Formula; Symmetry; Theory; Result
Ba3ThSe7; Imm2; vdW-DF-cx; "unit cell volume 677.2 Å³; number of formula units Z 2; volume per atom 30.78 Å³"
intermetallic In₂AlBi₃; Cm; MS1; "cell volume V 336.9 Å³; number of formula units Z 2"
intermetallic La₈PtGa₂; C2/m; r2SCAN meta-GGA; volume of the unit cell (Z = 2) 676.1 Å³
Zr3Ru2Si4; C2/m; r2SCAN meta-GGA; "unit cell volume 295.7 Å³; number of atoms in the cell 18; volume per atom 16.43 Å³"
intermetallic Ti₂TcFe; R3̄m; r2SCAN meta-GGA; cell volume (hexagonal axes, Z = 6) 337.9 Å³
intermetallic NbMoW₂; Imm2; MACE-MPA-0 (machine-learned potential); "cell volume V 262.4 Å³; number of formula units Z 4"
Be₃Zn₃S₅Se; P3m1; PET-OMAD-S (machine-learned potential); volume of the conventional unit cell (Z = 1) 206.0 Å³
tin lead sulfide SnPb₃S₈; R3̄; HSE06 hybrid DFT; cell volume (hexagonal axes, 36 atoms) 987.8 Å³
CsBaLuF6; R3; r2SCAN meta-GGA; "unit cell volume (hexagonal axes, 27 atoms) 622.4 Å³; volume per atom 23.05 Å³"
barium nickel oxide Ba₂NiO₃; Immm; r2SCAN+U; "unit cell volume 198.5 Å³; number of formula units Z 2"
tungsten vanadium oxide WV₃O₈; Cmmm; DFT (PBE); conventional cell volume (24 atoms) 251.7 Å³
V12FeAl3; Pmmm; r2SCAN meta-GGA; "cell volume (Z = 1) 213.8 Å³; volume per atom 13.36 Å³"